Computed values

Crystal & Symmetry & System & Method & Remark & Result & expt. \\
\hline
Cs2RbRhF6 & Fm-3m & - & r2SCAN & - & electron density of states mass 7.8 m_e; effective density of conduction states at 300 K 5.5e+20 per cm³; distance to the next conduction band 0.00 eV; hole mass 42 m_e; distance to the next valence band 0.00 eV & - \\
Rh₆ZnGa₅ & Cmmm & - & r2SCAN & metallic, and in good metals electrons carry most of the heat & bulk over shear modulus 2.28; longitudinal sound speed 5.63 km/s; transverse sound speed 2.96 km/s; mean sound speed 3.31 km/s; Debye temperature 414 K; minimum lattice thermal conductivity 1.1 W/(m K) & - \\
Ba₃Mn₂Ge₄O₁₄ & C2 & - & r2SCAN+U & - & energy of formation -2.40 eV/atom & - \\
KHC₃O₂ & P2₁/c & electrons & r2SCAN + spin-orbit coupling & The electrons are so heavy that they may hop rather than move in bands, which the calculation assumes & Seebeck coefficient at 300 K (doping 1e+18 per cm³) -749 μV/K; Seebeck coefficient at 300 K (doping 1e+19 per cm³) -550 μV/K; Seebeck coefficient at 300 K (doping 1e+20 per cm³) -352 μV/K; Seebeck coefficient at 300 K (doping 1e+21 per cm³) -149 μV/K & - \\
MgV₂O₆ & C2/m & - & r2SCAN & - & highest polar longitudinal frequency 1068 cm-1 & - \\
Sb₂F₇ & P2₁/m & - & r2SCAN+rVV10 & - & electron mass (along b) 1.8 m_e; electron mass (at 16° from c) 2.5 m_e; electron mass (at 16° from the normal to the bc plane) 5.8 m_e & - \\
Ir₃Cu & R-3m & - & r2SCAN & - & colour CIELAB (L*) 90; colour CIELAB (a*) 0.00; colour CIELAB (b*) 6; colour CIELAB (C*) 6 & - \\
Bi₃B₅O₁₂ & Pnma & self-trapped hole & r2SCAN+rVV10 & - & trapping energy 0.62 eV; level above valence band 2.03 eV; distortion energy 1.41 eV & - \\
amorphous GeSiTe₃ & - & - & r2SCAN with HSE06's shift & a learned potential made the glass; this method failed a lab check: Tauc gap, between like materials & computed Tauc gap 0.711 eV & - \\
RbFeIrO₆ & C2 & - & r2SCAN+U & - & mean electron mass 4.50 m_e & - \\
Na₂In₂GeSe₆ & Cc & after r2SCAN+rVV10 structural relaxation & LC-ωPBE & - & computed band gap 7.07 eV & band gap 2.47 eV (monoclinic) \\
Rh(111) on NbN(110) (rock salt structure) & - & - & r2SCAN+rVV10 & - & work of separation 4.17 J/m²; work of adhesion (at most twice the metal's surface energy) 4.17 J/m²; contact angle 55.9 degrees; spacing 2.09 Å & - \\